Simulation summary

1. Cd2ZnWO6 in P2_1/c, zinc-site antimony (Sb_Zn), 1 in 4: r2SCAN+D3(BJ)-ATM substitution energy 3.10 eV
2. AgZnAuI4 in I-4: r²SCAN density 5.75 g/cm³, cohesive energy 2.19 eV/atom
3. CsInNpCl6 in P312: r2SCAN+U magnetic moment 0.33 μB per atom
4. BaZn2Ge2 in I4/mmm: r²SCAN electrons per atom (filled shells, Ba 5p) 6.0, band centre from the Fermi level (filled shells, Ba 5p) -13.85 eV, electrons per atom (filled shells, Zn 3d) 10, band centre from the Fermi level (filled shells, Zn 3d) -7.72 eV, electrons per atom (filled shells, Ge 4s) 1.6, band centre from the Fermi level (filled shells, Ge 4s) -8.76 eV
5. V3Cr2Mn in P4/mmm: r²SCAN magnetisation 0.21 T, spin polarisation at Fermi level -66 %
6. SrBi2As2 in R-3m: r2SCAN+rVV10 layer strain when freed -2.4 %, layer spacing in the crystal 8.23 Å, shortest contact between layers 3.51 Å
7. CaPdNpSe3 in P2_1/m: r²SCAN formation energy -1.58 eV per atom
8. In4NPAs2 in P3m1, +1.5% biaxial strain in the (10-10) plane: r²SCAN lowest optical phonon at the zone centre (negative if imaginary) 35.94 cm⁻¹
9. MnCo2Pb in Fm-3m: OFR2 density of states within about 0.4 eV of the Fermi level 0.577 states/eV per atom, spin polarisation near the Fermi level 15.43 %, largest spin moment on one atom 3.397 μB
10. BaAu2Al in P6_3/mmc: r²SCAN quadrupole coupling size (Al) 10.1 MHz, highest NQR line (Al) 3.04 MHz
11. Ca4NiO6 in R-3c, nickel self-interstitial (Ni_i): r2SCAN with HSE06 band edges (remark: further charges may be stable) transition level above valence band (+3/+2) 0.38 eV, transition level below conduction band (+3/+2) 2.66 eV, transition level above valence band (+2/+1) 1.55 eV, transition level below conduction band (+2/+1) 1.49 eV, transition level above valence band (+1/0) 2.47 eV
12. TaCoGa in P-62m: r²SCAN sunlight absorbed by an opaque piece 45 %, daylight through a 10 nm film 14 %, width of hyperbolic range 0.00 eV, mean interband ε2 from 800 to 2500 nm 20